r2SCAN meta-GGA gives Y2Co (C2/m) a unit cell volume (Z = 4) of 300.0 Å³.
DFT (PBE) gives LaYNb2O8 (C2) a unit cell volume of 322.0 Å³ and a number of formula units Z of 2.
DFT-LDA gives Ag1 Co1 Sc2 (P4/mmm) a unit cell volume of 65.08 Å³ and a number of atoms in the cell of 4.
HSE06 hybrid DFT gives Ti2TaAl5 (Pmm2) a unit cell volume of 127.2 Å³ and a number of atoms in the cell of 8.
r2SCAN meta-GGA predicts that Ag1 Pd3 Ta6 (Amm2) has a unit cell volume (Z = 2) of 337.8 Å³.
r2SCAN+D4 gives As1 B6 (R3̄m) a unit cell volume (hexagonal axes) of 384.6 Å³, a number of formula units Z of 6 and a volume per atom of 9.158 Å³.
r2SCAN meta-GGA predicts that Hf2CdN (P63/mmc) has a unit cell volume (Z = 2) of 134.1 Å³.
DFT (PBEsol) gives Ga (Fm-3m) a unit cell volume of 70.76 Å³ and a number of atoms in the cell of 4.
DFT (PBEsol) gives Ge1 Mo1 Rh6 (P4/mmm) a unit cell volume of 110.0 Å³ and a number of formula units Z of 1.
r2SCAN meta-GGA gives La1 Os3 Si2 (P6/mmm) a unit cell volume (6 atoms) of 101.6 Å³.
PET-OMat-S (machine-learned potential) gives O4 Sn1 V1 (Cmmm) a unit cell volume of 137.4 Å³ and a number of formula units Z of 2.
r2SCAN meta-GGA predicts that Mn3 Ni1 Si4 Y2 (P4̄m2) has a unit cell volume of 158.0 Å³ and a number of formula units Z of 1.